First-principles data

| crystal | symmetry | case | theory | remark | result |
|---|---|---|---|---|---|
| (101) Cd₂Sr surface | Imma, #74 | top layer 2 Cd, then Sr | r²SCAN | - | γ_surf 0.8 J m⁻² |
| IrV₂Si | Immm, #71 | - | r²SCAN | - | Re(ε) at 633 nm 5.1; ε″(633 nm) 25 |
| Cd7BeS7Se | R3m | - | r²SCAN | - | cell volume per atom 24 Å³ per atom |
| NiSb₂Se₄ | C2/m, #12 | - | r2SCAN+rVV10 | - | Ni spin moment magnitude (with SOC) 1.30 Bohr magnetons |
| Ni₂Sr₃Si₃ | Cmcm, #63 | - | r²SCAN | - | Re(ε) at 633 nm -0.47; ε″(633 nm) 10 |
| SnCa₂O₄ | Pccn, #56 | - | r²SCAN | - | average QTAIM charge of Ca 1.59 e; average QTAIM charge of Sn 2.55 e; average QTAIM charge of O -1.43 e |
| AgCu2SbTe4 | I-42m | (001) surface, ending in half a plane of Cu over 2 Te | r2SCAN+rVV10 | - | γ_surf 0.5 J m⁻² |
| CoNiNa₂F₆ | P2₁/c, #14 | - | HSE06 | - | maximum absolute local magnetic moment on Co (atomic-sphere integration) 2.65 Bohr magnetons; maximum absolute local magnetic moment on Ni (atomic-sphere integration) 1.75 Bohr magnetons |
| Ir₃ZrMg₂ | P3̄m1, #164 | - | r²SCAN | - | net magnetization 0.0 Bohr magnetons per atom |
| Zr2TiAgN | P4/mmm | - | r²SCAN | - | lightness (L*) 76; a* 4; CIELAB b* -2; chroma in the CIE L*a*b* colour space 5 |
| Cd3Hg3Se2Te4 | Cm | +1.2% uniaxial strain along [010] | r²SCAN | - | total energy per atom referenced to zero strain 0.577 meV atom⁻¹; tension-positive uniaxial stress 0.462 GPa |
| AlIr₇ | Fm3̄m, #225 | Hg_Al center, sublattice concentration 1/4 | r²SCAN | - | cell parameter a 7.701 Å; mean dopant-site bond length (CN = 12) 2.791 Å; volumetric strain based on volume per atom 1.231 % |
| Mg₃STe₂ | Imm2, #44 | - | HSE06 | - | computed electronic band gap 2.8 eV |
| Sn₃AlIn₂Au₄ | P3m1, #156 | - | r²SCAN | - | unscreened intraband plasma energy 5.57 eV; minimum principal-axis bare plasma energy ħω_p,min 4.19 eV; first (lowest) plasmon energy 12.51 eV; negative of the ratio of the real to the imaginary part of the permittivity at 633 nm 0.71; solar absorptance of an opaque sample 24 %; T_lum (film thickness 10 nm) 16 % |
| ZrMg₄N₄ | P1̄, #2 | - | DD-r2SCANH with spin-orbit coupling | - | computed electronic band gap 3.0 eV |
| SnAg₂BaSeS₃ | P1, #1 | Sb_Sn center, at the allowed chemical potentials that minimize its formation energy | r2SCAN+rVV10 with HSE06 band edges | - | formation energy at the VBM for charge state +1 0.63 eV; formation energy at the VBM for charge state -1 1.20 eV |
| Na₄OBr₂ | I4/mmm, #139 | mobile electrons | HSE06 + spin-orbit coupling | - | peak thermoelectric power factor per relaxation time at 300 K 2.4 ×10¹⁰ W/(m K² s); peak thermoelectric power factor per relaxation time at 600 K 6.6 ×10¹⁰ W/(m K² s); peak thermoelectric power factor per relaxation time at 900 K 12 ×10¹⁰ W/(m K² s) |
| RuNb₂Ta | P4/mmm, #123 | - | r²SCAN | - | N(E_F) with SOC 0.44 per eV per atom; cohesive energy with SOC 6.82 eV atom⁻¹ |
| NbP (001)/Zr (0001), fit 4 | - | - | r2SCAN+rVV10 | - | shortest interfacial contact distance 2.75 Å |
| ordered GeSe₀.₅S₀.₅ | P2₁/m, #11 | mobile electrons | HSE06 + spin-orbit coupling | - | S at carrier concentration 1e+18 cm⁻³ and T = 600 K -663 μV K⁻¹; S at carrier concentration 1e+19 cm⁻³ and T = 600 K -465 μV K⁻¹; S at carrier concentration 1e+20 cm⁻³ and T = 600 K -268 μV K⁻¹; S at carrier concentration 1e+21 cm⁻³ and T = 600 K -90 μV K⁻¹ |
| Dy₃SbO₃ | C2/m, #12 | - | r²SCAN | - | O 2p orbital occupancy per atom 4.9; barycentre of the filled part of the O 2p band referenced to the valence band edge E_v -5.61 eV |
| NdCo2P2 | I4/mmm | (101) surface, 7.1 Å film | BEEF-vdW | doubtful: it includes the strain energy of another functional's geometry | γ_surf 1.5 J m⁻² |
| AgBaF₅ | P1̄, #2 | - | r2SCAN + spin-orbit coupling | The undoped crystal's own electrons and holes change the coefficient by 10 μV/K or more up to 10¹⁸ per cm³ at 900 K, and the second set's often at heavier doping and lower temperature too. Those values hang on the gap, and on giving electrons and holes the same relaxation time. r2SCAN usually makes a gap too narrow. HSE06 gives these bands a gap of 2.98 eV | thermoelectric power of the undoped crystal at 900 K 573 μV K⁻¹ |
| ordered Si₁.₅Ge₀.₅C | C222, #21 | - | r²SCAN | - | formation energy from the elements 0.2 eV atom⁻¹ |
| RuTaAs | F4̄3m, #216 | v_Ta center | HSE06 | - | E(0/+1) - E_VBM 0.87 eV; E_CBM - E(0/+1) 0.46 eV; E(−1/0) - E_VBM 0.88 eV; E_CBM - E(−1/0) 0.45 eV; E(−2/−1) - E_VBM 0.89 eV; E_CBM - E(−2/−1) 0.44 eV |
| IrK₄S₄ | C2/m, #12 | - | MACE-MPA-0 (machine-learned potential) | not the ground state | lowest ω_opt(Γ) (< 0 if imaginary) 47.76 cm⁻¹ |
| Pd₃Ni₄Co | I4/mmm, #139 | - | r²SCAN | - | μ_0M 0.74 T; spin polarisation at the Fermi level -76 % |
| L10 PtNi | P4/mmm, #123 | dilute solid solution of aluminum | r²SCAN | it replaces Ni | solution energy referenced to the solute chemical potential at saturation 0.10 eV; volume change 2.9 Å³ per solute atom |
| Ni₉Mn₂Mo | P4/mmm, #123 | - | r²SCAN | - | molybdenum electric field gradient (V_zz) 2.33 ×10²¹ V/m²; (V_xx − V_yy)/V_zz at the Mo site 0.00; Mo quadrupolar coupling constant C_Q (absolute value) 1.24 MHz; frequency of the uppermost Mo NQR line 0.372 MHz; manganese electric field gradient (V_zz) 0.13 ×10²¹ V/m²; (V_xx − V_yy)/V_zz at the Mn site 0.00 |
| Zn₂OS | I4̄2d, #122 | - | r²SCAN | - | 298 K rms displacement ⟨u_c²⟩^(1/2) of zinc atoms 0.096 Å; root mean square atomic displacement (Zn, ⊥ c, 298 K) 0.095 Å; 298 K rms displacement ⟨u_c²⟩^(1/2) of oxygen atoms 0.087 Å; root mean square atomic displacement (O, ⊥ c, 298 K) 0.085 Å; 298 K rms displacement ⟨u_c²⟩^(1/2) of sulfur atoms 0.092 Å; root mean square atomic displacement (S, ⊥ c, 298 K) 0.087 Å |
| C₄H₇NO₄ | P2₁, #4 | - | r2SCAN+rVV10 | - | nitrogen electric field gradient (V_zz) 2.75 ×10²¹ V/m²; (V_xx − V_yy)/V_zz at the N site 0.16; N quadrupolar coupling constant C_Q (absolute value) 1.36 MHz; frequency of the uppermost N NQR line 1.07 MHz |
| Mg₃Pd₂Sc₃Si | P6̄2m, #189 | - | HSE06 | - | formation energy from the elements -0.6 eV atom⁻¹ |